DFT results

- InBaAsO (space group Pmc2_1): r²SCAN+rVV10 (remark: elastically unstable) ρ 5.13 g/cc
- Ni2TaMg (space group P4/mmm): HSEsol minimum optical phonon frequency ω_min at the Γ point (imaginary modes negative) 141.2 1/cm
- CsGeAs (space group P3m1): r²SCAN directionally averaged hole effective mass (harmonic mean) 0.250 mₑ
- V7Ge (space group Pm-3): r²SCAN+SOC D(E) averaged from about 0.4 eV below to about 0.4 eV above EF 0.979 states/eV per atom
- AlGaIn6N8 (space group P3m1), neutral interstitial He (He_i), 32-atom cell, μi = μi(pure element): PET-OMat-S (machine-learned potential) defect formation energy 1.03 eV
- lithium oxide (111) [Fm-3m]/tin dioxide (101) [P4_2/mnm] stack: r²SCAN+rVV10 work of separation W_sep 1.47 J/m2, shortest nearest-neighbor distance across the interface 1.90 angstrom, dipole potential step across the interface -1.93 eV
- CdCe2N2Te2 (space group P4_2/nmc): r²SCAN shifted to the HSE06 gap with spin–orbit coupling computed offset of the absorption onset above the band gap 0.06 eV, direct absorption onset at α = 10 μm⁻¹ 1.57 eV, absorption coefficient at 589 nm from direct transitions 20 per μm, limiting efficiency of a 0.5-micrometre-thick solar cell based on the direct absorption spectrum 30.5 %
- AgRhSr4 (space group C2/c): r²SCAN computed Eg 0.00 eV